Simulation summary

V-W-Ta-Ru compound VWTaRu in F-43m by PET-OMAD-S (machine-learned potential) => lowest zone-center optical phonon frequency (negative if imaginary) 169.4 cm⁻¹, mean coefficient of linear thermal expansion at T = 300 K 6.525 10⁻⁶/K, Grüneisen parameter at 300 K 1.829, CP(T = 300 K) 94.84 J/(mol K), S(298.15 K) 125.36 J/(mol K)
TiGeO4 in Pmc21 by PBEsol => lowest zone-center optical phonon frequency (negative if imaginary) 84.92 cm⁻¹, mean coefficient of linear thermal expansion at T = 300 K 42.14 10⁻⁶/K, Grüneisen parameter at 300 K 0.354, CP(T = 300 K) 109.02 J/(mol K), S(298.15 K) 109.68 J/(mol K)